Computed values

## Cu1 Mn1 Rb1 S3 (P21/m, monoclinic)
HSE06 hybrid DFT results
computed bandgap E_g for a single spin orientation: 1.79 eV

## Ca3SbO6 (C2/m)
HSE06 hybrid DFT results
computed bandgap E_g for a single spin orientation: 5.62 eV

## Nb1 O4 Ti1 (Cmmm, orthorhombic)
HSE06 hybrid DFT results
computed bandgap E_g for a single spin orientation: 3.86 eV

## CuIn2Se2S2 (C2)
HSE06 hybrid DFT results
computed bandgap E_g for a single spin orientation: 1.99 eV